hexagonal boron nitride, N_B | r²SCAN+rVV10 with HSE06 band edges (remark: further charges may be stable; The perfect crystal gains by a distortion that a defect or a carrier set off in another calculation, so it is probably unstable at 0 K, and these numbers are for the undistorted form) | ZPL (e⁻ capture at q = +1) 3.01 eV | reorganization energy for electron capture by the q = +1 defect 0.99 eV | ⟨ħω⟩ (e⁻ capture, initial q = +1) 78 meV | lower bound on the Huang–Rhys factor S for electron capture in charge state +1 12.6 | classical CC-diagram barrier to nonradiative electron trapping by a defect of charge +1 1.03 eV | Eem (radiative e⁻ capture, initial charge +1) 2.02 eV
Hg3ZnS4 [P-43m], Zn vacancy | r²SCAN+rVV10 with HSE06 band edges (remark: further charges may be stable) | E_ZPL (hole capture, initial charge +3) 0.55 eV | relaxation energy for hole capture in charge state +3 0.99 eV